At the r²SCAN shifted to the HSE06 gap level, RbCaPbF$_7$ (space group Cmcm) shows a refractive index at long wavelengths of 1.49, an electronic permittivity of 2.23, a refractive index at 589 nm of 1.51, a birefringence at long wavelengths of 0.027, a birefringence at 589 nm of 0.032 and a Abbe number of 50.
According to r²SCAN+rVV10 shifted to the HSE06 gap, Rb$_4$VSe$_4$ (space group P4$_2$/nmc) has a refractive index at long wavelengths of 1.97, an electronic permittivity of 3.88, a refractive index at 589 nm of 2.05, a birefringence at long wavelengths of 0.006, a birefringence at 589 nm of 0.012 and an onset of direct absorption at 1 per μm of 1.94 eV.
According to r²SCAN shifted to the HSE06 gap, TlTiVO$_6$ (space group P4$_2$nm) has a refractive index at long wavelengths of 2.75, an electronic permittivity of 7.57, a refractive index at 589 nm of 3.12, a birefringence at long wavelengths of 0.143, a birefringence at 589 nm of 0.329 and an onset of direct absorption at 1 per μm of 2.40 eV.
According to r²SCAN+rVV10 shifted to the HSE06 gap, C$_{15}$H$_{10}$ClN$_3$O$_5$ (space group P$\bar{1}$) has a refractive index at long wavelengths of 1.91, an electronic permittivity of 3.64, a refractive index at 589 nm of 2.08, a birefringence at long wavelengths of 0.634, a birefringence at 589 nm of 0.793 and an onset of direct absorption at 1 per μm of 2.12 eV.
According to r²SCAN+rVV10 shifted to the HSE06 gap, Rb$_2$K$_3$NaBr$_6$ (space group C2/m) has a refractive index at long wavelengths of 1.62, an electronic permittivity of 2.62, a refractive index at 589 nm of 1.64, a birefringence at long wavelengths of 0.001, a birefringence at 589 nm of 0.001 and a Abbe number of 38.
At the r²SCAN+rVV10 shifted to the HSE06 gap level, NaYAt4 (space group P2/m) shows a refractive index at long wavelengths of 2.17, an electronic permittivity of 4.72, a refractive index at 589 nm of 2.29, a birefringence at long wavelengths of 0.058, a birefringence at 589 nm of 0.078 and a Abbe number of 12.
At the r²SCAN shifted to the HSE06 gap level, Na3Y3PdO8 (space group R-3m) shows a refractive index at long wavelengths of 1.95, an electronic permittivity of 3.82, a refractive index at 589 nm of 2.02, a birefringence at long wavelengths of 0.168, a birefringence at 589 nm of 0.194 and a Abbe number of 19.
According to r²SCAN shifted to the HSE06 gap, Rb$_3$VO(CO$_3$)(O$_2$)$_2$ (space group Cm) has a refractive index at long wavelengths of 1.67, an electronic permittivity of 2.79, a refractive index at 589 nm of 1.70, a birefringence at long wavelengths of 0.031, a birefringence at 589 nm of 0.037 and a Abbe number of 35.
At the r²SCAN+rVV10 shifted to the HSE06 gap level, RbKHgBr$_4$ (space group P2$_1$/m) shows a refractive index at long wavelengths of 1.80, an electronic permittivity of 3.25, a refractive index at 589 nm of 1.86, a birefringence at long wavelengths of 0.025, a birefringence at 589 nm of 0.016 and a Abbe number of 18.
According to r²SCAN+rVV10 shifted to the HSE06 gap, Rb$_4$BiNp$_3$Te$_8$ (space group R$\bar{3}$m) has a refractive index at long wavelengths of 2.62, an electronic permittivity of 6.84, a refractive index at 589 nm of 3.06, a birefringence at long wavelengths of 0.290, a birefringence at 589 nm of 0.649 and an onset of direct absorption at 1 per μm of 1.86 eV.
According to r²SCAN shifted to the HSE06 gap, Sr2ScPuO6 (space group P21/c) has a refractive index at long wavelengths of 2.03, an electronic permittivity of 4.13, a refractive index at 589 nm of 2.09, a birefringence at long wavelengths of 0.018, a birefringence at 589 nm of 0.021 and a Abbe number of 24.
At the r²SCAN shifted to the HSE06 gap level, PbAl$_2$O$_5$ (space group Cmcm) shows a refractive index at long wavelengths of 1.96, an electronic permittivity of 3.82, a refractive index at 589 nm of 2.03, a birefringence at long wavelengths of 0.212, a birefringence at 589 nm of 0.261 and a Abbe number of 17.
At the r²SCAN shifted to the HSE06 gap level, Ba3Ga3N5 (space group P-1) shows a refractive index at long wavelengths of 2.42, an electronic permittivity of 5.87, a refractive index at 589 nm of 2.58, a birefringence at long wavelengths of 0.087, a birefringence at 589 nm of 0.133 and an onset of direct absorption at 1 per μm of 2.64 eV.
According to r²SCAN shifted to the HSE06 gap, sodium indium tungstate (NaInW$_2$O$_8$) (space group P2/c) has a refractive index at long wavelengths of 2.07, an electronic permittivity of 4.28, a refractive index at 589 nm of 2.12, a birefringence at long wavelengths of 0.060, a birefringence at 589 nm of 0.064 and a Abbe number of 28.
At the r²SCAN shifted to the HSE06 gap level, Li$_2$AgTiF$_8$ (space group Cmmm) shows a refractive index at long wavelengths of 1.67, an electronic permittivity of 2.79, a refractive index at 589 nm of 1.75, a birefringence at long wavelengths of 0.312, a birefringence at 589 nm of 0.463 and a Abbe number of 6.1.
According to r²SCAN+U shifted to the HSE06 gap, Al$_2$V$_2$O$_7$ (space group C2/c) has a refractive index at long wavelengths of 2.10, an electronic permittivity of 4.41, a refractive index at 589 nm of 2.32, a birefringence at long wavelengths of 0.506, a birefringence at 589 nm of 0.908 and an onset of direct absorption at 1 per μm of 2.58 eV.
According to r²SCAN shifted to the HSE06 gap, NASICON-type cesium zirconium phosphate has a refractive index at long wavelengths of 1.69, an electronic permittivity of 2.85, a refractive index at 589 nm of 1.71, a birefringence at long wavelengths of 0.029, a birefringence at 589 nm of 0.030 and a Abbe number of 50.
At the r²SCAN+rVV10 shifted to the HSE06 gap level, CsBiSe$_2$ (space group R$\bar{3}$m) shows a refractive index at long wavelengths of 2.93, an electronic permittivity of 8.56, a refractive index at 589 nm of 3.47, a birefringence at long wavelengths of 0.255, a birefringence at 589 nm of 0.481 and an onset of direct absorption at 1 per μm of 2.26 eV.
At the r²SCAN+rVV10 shifted to the HSE06 gap level, Nb$_2$OF$_8$ (space group P2/c) shows a refractive index at long wavelengths of 1.66, an electronic permittivity of 2.74, a refractive index at 589 nm of 1.68, a birefringence at long wavelengths of 0.098, a birefringence at 589 nm of 0.108 and a Abbe number of 44.
At the r²SCAN+rVV10 shifted to the HSE06 gap level, KTlCuBr6 (space group P1) shows a refractive index at long wavelengths of 2.00, an electronic permittivity of 3.99, a refractive index at 589 nm of 2.16, a birefringence at long wavelengths of 0.217, a birefringence at 589 nm of 0.352 and an onset of direct absorption at 1 per μm of 2.31 eV.
According to r²SCAN+rVV10 shifted to the HSE06 gap, C$_{34}$H$_{28}$CaN$_2$O$_8$P$_2$ (space group C2) has a refractive index at long wavelengths of 1.74, an electronic permittivity of 3.03, a refractive index at 589 nm of 1.78, a birefringence at long wavelengths of 0.283, a birefringence at 589 nm of 0.314 and a Abbe number of 25.
According to r²SCAN+U shifted to the HSE06 gap, BaFe$_2$(P$_2$O$_7$)$_2$ (space group P$\bar{1}$) has a refractive index at long wavelengths of 1.69, an electronic permittivity of 2.86, a refractive index at 589 nm of 1.72, a birefringence at long wavelengths of 0.039, a birefringence at 589 nm of 0.044 and a Abbe number of 30.
According to r²SCAN+U+rVV10 shifted to the HSE06 gap, KLiFeCl$_4$ (space group P2$_1$) has a refractive index at long wavelengths of 1.73, an electronic permittivity of 3.00, a refractive index at 589 nm of 1.76, a birefringence at long wavelengths of 0.022, a birefringence at 589 nm of 0.025 and a Abbe number of 36.
According to r²SCAN+U shifted to the HSE06 gap, GaV2O6 (space group Cm) has a refractive index at long wavelengths of 2.16, an electronic permittivity of 4.68, a refractive index at 589 nm of 2.24, a birefringence at long wavelengths of 0.146, a birefringence at 589 nm of 0.199 and an onset of direct absorption at 1 per μm of 1.93 eV.